DFT results

With r2SCAN meta-GGA, we obtain for ZnIrF6 (P-31c) a magnetic moment of 0.00 μB/formula unit.